DFT results

Task: estimate the r2SCAN+rVV10 result for anatase-type TiO2(101) covered by TiN(001) (remark: this method failed a lab check: a work of adhesion's change between two substrates).
Answer: work of separation 1.05 J/m², work of adhesion (at most twice the metal's surface energy) 1.05 J/m² and contact angle 114 degrees

Task: estimate the r2SCAN+rVV10 result for a Nb4O5(100)/Th3Sb4(110) junction (remark: this method failed a lab check: work of separation).
Answer: work of separation 2.68 J/m²